ZrCrFe [C2/m]
functional: DFT-r2SCAN
mean Bader atomic volume of zirconium: 15.1 Å3
mean Bader atomic volume of chromium: 15.1 Å3
mean Bader atomic volume of iron: 16.6 Å3

Sm5Rh4 [Pnma]
functional: DFT-r2SCAN
mean Bader atomic volume of samarium: 19.5 Å3
mean Bader atomic volume of rhodium: 27.4 Å3

K2MoO2(PO4) [Fmm2]
functional: r2SCAN+U
mean Bader atomic volume of potassium: 18.5 Å3
mean Bader atomic volume of molybdenum: 10.4 Å3
mean Bader atomic volume of phosphorus: 2.8 Å3
mean Bader atomic volume of oxygen: 15.3 Å3

C13H13Br3O3 [P-1]
functional: r2SCAN+rVV10
mean Bader atomic volume of carbon: 7.9 Å3
mean Bader atomic volume of hydrogen: 6.5 Å3
mean Bader atomic volume of oxygen: 15.0 Å3
mean Bader atomic volume of bromine: 36.0 Å3

Mg2Ru5GeSi2 [P4/mbm]
functional: DFT-r2SCAN
mean Bader atomic volume of magnesium: 5.6 Å3
mean Bader atomic volume of ruthenium: 19.8 Å3
mean Bader atomic volume of germanium: 13.0 Å3
mean Bader atomic volume of silicon: 10.7 Å3

Ti2TaW2Mo4 [C2/m]
functional: DFT-r2SCAN
mean Bader atomic volume of titanium: 10.3 Å3
mean Bader atomic volume of tantalum: 15.1 Å3
mean Bader atomic volume of tungsten: 18.7 Å3
mean Bader atomic volume of molybdenum: 17.7 Å3

V2Pd5Pt4 [P2/m]
functional: DFT-r2SCAN
mean Bader atomic volume of vanadium: 9.0 Å3
mean Bader atomic volume of palladium: 15.4 Å3
mean Bader atomic volume of platinum: 17.6 Å3

NbMn4Ir [F-43m]
functional: DFT-r2SCAN
mean Bader atomic volume of niobium: 14.3 Å3
mean Bader atomic volume of manganese: 11.7 Å3
mean Bader atomic volume of iridium: 21.5 Å3

Ni12AlSb3 [P4/mmm]
functional: DFT-r2SCAN
mean Bader atomic volume of nickel: 11.8 Å3
mean Bader atomic volume of aluminum: 5.5 Å3
mean Bader atomic volume of antimony: 16.0 Å3

CaMgIn [I4/mmm]
functional: DFT-r2SCAN
mean Bader atomic volume of calcium: 17.3 Å3
mean Bader atomic volume of magnesium: 11.2 Å3
mean Bader atomic volume of indium: 56.4 Å3

La4CoMn3O12 [P-1]
functional: r2SCAN+U
mean Bader atomic volume of lanthanum: 17.4 Å3
mean Bader atomic volume of cobalt: 8.4 Å3
mean Bader atomic volume of manganese: 7.2 Å3
mean Bader atomic volume of oxygen: 11.8 Å3

BaSrZnGa [R3m]
functional: r2SCAN+rVV10
mean Bader atomic volume of barium: 43.7 Å3
mean Bader atomic volume of strontium: 39.3 Å3
mean Bader atomic volume of zinc: 27.0 Å3
mean Bader atomic volume of gallium: 34.3 Å3

Ta5CuS [F-43m]
functional: DFT-r2SCAN
mean Bader atomic volume of tantalum: 16.8 Å3
mean Bader atomic volume of copper: 16.5 Å3
mean Bader atomic volume of sulfur: 17.6 Å3

C12H10F13IN2S [P-1]
functional: r2SCAN+rVV10
mean Bader atomic volume of carbon: 6.6 Å3
mean Bader atomic volume of hydrogen: 6.0 Å3
mean Bader atomic volume of nitrogen: 11.7 Å3
mean Bader atomic volume of sulfur: 24.8 Å3
mean Bader atomic volume of iodine: 54.8 Å3
mean Bader atomic volume of fluorine: 14.2 Å3

TlBa2SbO6 [Fm-3m]
functional: DFT-r2SCAN
mean Bader atomic volume of thallium: 14.1 Å3
mean Bader atomic volume of barium: 22.7 Å3
mean Bader atomic volume of antimony: 8.7 Å3
mean Bader atomic volume of oxygen: 13.5 Å3

Sr2CuTe2F2 [P-4m2]
functional: DFT-r2SCAN
mean Bader atomic volume of strontium: 17.9 Å3
mean Bader atomic volume of copper: 16.2 Å3
mean Bader atomic volume of tellurium: 40.7 Å3
mean Bader atomic volume of fluorine: 14.5 Å3

MgMnAs [P4/nmm]
functional: DFT-r2SCAN
mean Bader atomic volume of magnesium: 6.4 Å3
mean Bader atomic volume of manganese: 14.4 Å3
mean Bader atomic volume of arsenic: 31.1 Å3

GdNi5Si3 [Pnma]
functional: DFT-r2SCAN
mean Bader atomic volume of gadolinium: 15.5 Å3
mean Bader atomic volume of nickel: 12.4 Å3
mean Bader atomic volume of silicon: 12.8 Å3

Pd3AuSn2 [P-3m1]
functional: DFT-r2SCAN
mean Bader atomic volume of palladium: 17.1 Å3
mean Bader atomic volume of gold: 19.2 Å3
mean Bader atomic volume of tin: 16.7 Å3

batisite (Na2BaTi2Si4O14) [Ima2]
functional: DFT-r2SCAN
mean Bader atomic volume of sodium: 8.9 Å3
mean Bader atomic volume of barium: 23.4 Å3
mean Bader atomic volume of titanium: 7.2 Å3
mean Bader atomic volume of silicon: 2.7 Å3
mean Bader atomic volume of oxygen: 16.1 Å3

Ag3SnTe4 [Pmn21]
functional: r2SCAN+rVV10
mean Bader atomic volume of silver: 24.9 Å3
mean Bader atomic volume of tin: 26.5 Å3
mean Bader atomic volume of tellurium: 38.9 Å3

Rb3Pb2Br2Cl5 [I4/mmm]
functional: r2SCAN+rVV10
mean Bader atomic volume of rubidium: 32.6 Å3
mean Bader atomic volume of lead: 22.7 Å3
mean Bader atomic volume of bromine: 50.1 Å3
mean Bader atomic volume of chlorine: 35.9 Å3

C4H6N2O7SSr [P-1]
functional: r2SCAN+rVV10
mean Bader atomic volume of strontium: 16.4 Å3
mean Bader atomic volume of carbon: 6.1 Å3
mean Bader atomic volume of oxygen: 17.0 Å3
mean Bader atomic volume of nitrogen: 15.0 Å3
mean Bader atomic volume of hydrogen: 1.9 Å3
mean Bader atomic volume of sulfur: 20.3 Å3

Ti3V2Ga6 [Pmmn]
functional: DFT-r2SCAN
mean Bader atomic volume of titanium: 11.4 Å3
mean Bader atomic volume of vanadium: 12.4 Å3
mean Bader atomic volume of gallium: 18.5 Å3